| formula | space group | theory | remark | result |
|---|---|---|---|---|
| vanadium(III) chloride (VCl₃) | R-3, rhombohedral | PET-OMATPES (a learned potential that was trained on r²SCAN), at its own relaxed structure and not DFT's | in space group P-1 | cell volume (hexagonal axes, 24 atoms) 592.3 Å³ |
| CuPt-ordered InAlP2 | R3m | DFT-PBEsol | - | cell volume (hexagonal axes) 273.5 Å³; number of formula units Z 3 |
| smithsonite (zinc carbonate) | - | rVV10 | - | cell volume (hexagonal axes, Z = 6) 291.3 Å³; volume per atom 9.710 Å³ |
| Pb2SeTe | R-3m | SevenNet-l3i5 (machine-learned potential) | - | cell volume (hexagonal axes) 391.7 Å³; number of formula units Z 3; volume per atom 32.64 Å³ |
| LiCaAs | P4/nmm, tetragonal | BLYP | - | cell volume (6 atoms) 177.2 Å³ |
| AlB2-type NbB2 | P6/mmm | DFT-r2SCAN | - | cell volume (3 atoms) 27.72 Å³ |
| 211 MAX phase Nb₂AlC | - | DFT-r2SCAN | - | cell volume 116.2 Å³; number of formula units Z 2 |
| Ag₅PdSn₂ | Pmm2, orthorhombic | DFT-PBEsol | - | cell volume 141.2 Å³; number of formula units Z 1 |
| BaHf7AsO16 | P1 | DFT-r2SCAN | - | cell volume 322.5 Å³; number of atoms in the cell 25 |
| CaPb(CO₃)₂ | P2₁/c, monoclinic | DFT-r2SCAN | - | cell volume (40 atoms) 526.4 Å³ |
| Cu₂SiSe₄ | I-42m, tetragonal | DFT-PBEsol | - | cell volume 295.1 Å³; number of formula units Z 2 |
| K₂HgPaI₆ | R3, rhombohedral | r²SCAN+rVV10 | - | cell volume (hexagonal axes, Z = 3) 1451 Å³ |